crystal	symmetry	case	method	frequency below which phonons contribute 50% of κ_L in 100 nm grains [cm^-1]	frequency below which phonons contribute 90% of κ_L in 100 nm grains [cm^-1]
Au₃P₇Sn	P2₁/m	at 600 K	r2SCAN	39	275